TiTa2C2 (C2/c, #15) was studied in GGA-PBEsol, where its magnetic moment per formula unit equals 0.00 μB.
Within GGA-PBE, double perovskite Sr2IrCoO6 (I4/m, #87) is found to have a magnetic moment per formula unit of 5.96 μB.
RbSeO2F (P31) was studied in r²SCAN, where its magnetic moment per formula unit equals 0.00 μB.
Within r²SCAN, CaSm2Gd5N8 (I4/mmm, #139) (remark: 4f moments left out) is found to have a magnetic moment per formula unit of 34.00 μB.
Within r²SCAN, MnGe4Se5 (I4, #79) (remark: other calculations of this phase find no net moment) is found to have a magnetic moment per formula unit of 5.0 μB.
Within GGA-PBE, MoTiCr2N4 (P2/m) (remark: another spin order may be lower) is found to have a magnetic moment per formula unit of 3.99 μB.
Within r²SCAN, La2PdIrO6 (P-1, #2) is found to have a magnetic moment per formula unit of 0.00 μB.
Bi2SeS2 (P321, #150) was studied in rev-vdW-DF2, where its magnetic moment per formula unit equals 0.00 μB.
BaB2C16 (C2/m, #12) was studied in r²SCAN, where its magnetic moment per formula unit equals 0.00 μB.
Within MS-PBEl, U2Pd2Sn (P4/mbm) (remark: other calculations of this phase find no net moment) is found to have a magnetic moment per formula unit of 4.42 μB.
In2ZrOF4 (Pnma, #62) was studied in r2SCAN+rVV10, where its magnetic moment per formula unit equals 0.00 μB.
BaMnFeAs2 (I-4m2, #119) was studied in r²SCAN, where its magnetic moment per formula unit equals 6.88 μB.